Simulation summary

At the r2SCAN+U fit to orders, Monte Carlo level, BaLaFeMoO6 (P21/m) (transition: Néel) shows a Néel temperature from energy mapping of 280 K.